hexagonal HfFeSb (P-62m, #189); r2SCAN with spin–orbit coupling; m_L(Hf) with spins along the c direction: -0.001 μB; m_L(Fe) with spins along the c direction: 0.110 μB; orbital magnetic moment of hafnium with spins along the b axis: 0.002 μB; orbital magnetic moment of iron with spins along the b axis: 0.106 μB
tetragonal Cu4AgAu3 (I4/mmm, #139); r2SCAN; volume per atom: 14.5 A^3/atom